HfNbN2 (No. 59) by MACE-MPA-0 (machine-learned potential) → conventional cell volume (8 atoms) 89.88 Å³, volume per atom 11.24 Å³